DFT results

At the DFT-HSE06 level, ZnRh3O6 (space group Cmmm) shows a largest absolute integrated magnetization in any Rh atomic sphere of 0.81 μB. According to DFT-HSE06, SnMnGeO6 (space group P42nm, tetragonal) has a largest absolute integrated magnetization in any Mn atomic sphere of 2.66 μB. According to DFT-HSE06, NiSnF4 (space group C2/c) has a largest absolute integrated magnetization in any Ni atomic sphere of 1.75 μB. According to DFT-HSE06, CrCuTlCl6 (space group C2, monoclinic) has a largest absolute integrated magnetization in any Cr atomic sphere of 2.74 μB and a largest absolute integrated magnetization in any Cu atomic sphere of 0.67 μB. According to DFT-HSE06, NpH3CPO5 (space group P-1) has a largest absolute integrated magnetization in any Np atomic sphere of 0.78 μB. According to DFT-HSE06, Fe2BaCl8 (space group C2/c, monoclinic) has a largest absolute integrated magnetization in any Fe atomic sphere of 3.94 μB and a largest absolute integrated magnetization in any Cl atomic sphere of 0.15 μB. According to DFT-HSE06, HfCuKF7 (space group Cmcm, orthorhombic) has a largest absolute integrated magnetization in any Cu atomic sphere of 0.82 μB. At the DFT-HSE06 level, Co2CuLa3O9 (space group P-3c1, trigonal) shows a largest absolute integrated magnetization in any Co atomic sphere of 2.27 μB, a largest absolute integrated magnetization in any Cu atomic sphere of 0.94 μB and a largest absolute integrated magnetization in any O atomic sphere of 0.15 μB. At the DFT-HSE06 level, Fe2Ca3TlO8 (space group Pmm2, orthorhombic) shows a largest absolute integrated magnetization in any Fe atomic sphere of 3.62 μB and a largest absolute integrated magnetization in any O atomic sphere of 0.13 μB. According to DFT-HSE06, RbCdNiCl6 (space group C2) has a largest absolute integrated magnetization in any Ni atomic sphere of 1.07 μB. According to DFT-HSE06, MnHf4P6O24 (space group R-3, rhombohedral) has a largest absolute integrated magnetization in any Mn atomic sphere of 4.42 μB. At the DFT-HSE06 level, Co2TlCs3Br8 (space group P-3m1, trigonal) shows a largest absolute integrated magnetization in any Co atomic sphere of 2.59 μB.